First-principles data

1. a-Ga40O60, point defect Vac_Ga, mean across sites: HSE06 (remark: this method missed its lab check; a learned potential made the glass; only 3 of 6 sites gave a value) vertical level above valence band (charge -3 to -2) 0.70 eV, vertical level below conduction band (charge -3 to -2) 3.04 eV
2. niobium nickel oxide (Nb3NiO8) [Cm]: PBEsol+DMFT calculated band gap 0.00 eV